Computed values

Crystal  Space group  Method  Result
orthorhombic Al2Fe3Si4  Cmcm  r²SCAN0  conventional cell volume 453.2 Å³; number of atoms in the cell 36; volume per atom 12.59 Å³
C  Cmcm  GFN1-xTB (tight binding)  conventional cell volume (24 atoms) 144.5 Å³